Calculated properties

[SOGGA] Cr2Sc2Ba3As2O5 (I4/mmm): total magnetization = 0.00 μB per formula unit
[r2SCAN meta-GGA] USiAsO (Pmmn): magnetic moment = 0.00 μB/formula unit
[r²SCAN+rVV10] Ge2Se3 (Cmc21): total magnetic moment = 0.00 μB per formula unit
[GGA-PBE] B19 TiPd (Pmma): net moment = 0.00 μB/formula unit